Calculated properties

cubic Mg2Sn (111) grown on tetragonal SrHCl (001) by r2SCAN+rVV10 with HSE06 band edges => valence band step from SrHCl to Mg2Sn 4.13 eV, conduction band step from SrHCl to Mg2Sn -0.87 eV
NdRu2Si2 (I4/mmm, tetragonal) by r2SCAN => ħω_p (intraband, unscreened) 4.70 eV, smallest principal Drude plasma energy ħω_p 4.00 eV, lowest volume plasmon energy E_p 17.00 eV, solar absorptance at zero transmittance 49 %, light transmittance τ_v of a 10 nm layer 30 %, width of the photon-energy range with hyperbolic dispersion 0.00 eV
Si3As4 (P-43m, cubic) by r2SCANh (remark: without LO-TO splitting) => highest-frequency Γ mode without LO–TO splitting 439 cm-1
Mg2CoCu3 (R-3m, rhombohedral) by HSE06 => volume per atom 14.0 A^3/atom
Ca3Ir4Si4 (I-43m, cubic) by r2SCAN => vibrational free energy at 50 K 39 meV per atom, vibrational free energy at 100 K 36 meV per atom, vibrational free energy at 200 K 19 meV per atom, vibrational free energy at 298 K -7 meV per atom, vibrational free energy at 600 K -130 meV per atom, vibrational free energy at 1000 K -351 meV per atom
C12H16NiO2S8 (P-1) by r2SCAN+D3(BJ) (remark: doubtful) => conduction-band effective mass 2.47 m0
Cr3Ir2Au2 (I4/mmm, tetragonal) by PBEsol => B_0 212 GPa
WMo3Te4S4 (P-6m2, hexagonal), at T = 600 K by r2SCAN+rVV10 (remark: metallic, and in good metals electrons carry most of the heat; the lattice part leaves out scattering by electrons, so may be too high) => phonon thermal conductivity 17 W/m-K, isotopically pure κ_ph 18 W/m-K, lattice thermal conductivity at a grain size of 100 nm 9.8 W/m-K, phonon thermal diffusivity 9.0 mm²/s, constant-volume heat capacity 1.87 MJ/(m³ K), heat-capacity-weighted phonon–phonon linewidth in per cent of frequency 0.77